NbS₂Br₂ in P1̄
functional: SevenNet-l3i5+D3(BJ) (machine-learned potential)
cell volume V (Z = 2): 239.0 Å³
volume per atom: 23.90 Å³

CrTiCSi in R3m
functional: MACE-MPA-0 (machine-learned potential)
cell volume V (hexagonal axes, 12 atoms): 142.1 Å³

ReSTe in F4̄3m
functional: LDA
cell volume V (48 atoms): 991.4 Å³

μ-Fe₇Nb₆
functional: r²SCAN
cell volume V (hexagonal axes, 39 atoms): 564.7 Å³
volume per atom: 14.48 Å³

Rh₂Lu₂Sb in Immm
functional: r²SCAN+SOC
cell volume V: 200.8 Å³
number of atoms in the cell: 10

InNaCs₂H₆ in Fm3̄m
functional: GGA-PBEsol
cell volume V (40 atoms): 665.6 Å³

SnAu₂ in I4/mmm
functional: mBEEF
cell volume V: 116.6 Å³
number of atoms in the cell: 6

Ni₂BaCl₆ in P2₁/c
functional: r²SCAN+U
cell volume V (Z = 4): 889.6 Å³
volume per atom: 24.71 Å³

Sn7Si3 in R3m
functional: PET-OMAD-S (machine-learned potential)
cell volume V (hexagonal axes, 30 atoms): 896.4 Å³

Cr₃KO₈ in P2₁/c
functional: r²SCAN+U
cell volume V: 341.5 Å³
number of atoms in the cell: 24

HfEuO₃Cl in C2/m
functional: r²SCAN
cell volume V (24 atoms): 403.4 Å³

Hf₇Ta in I4/mmm
functional: r²SCAN
cell volume V (16 atoms): 346.1 Å³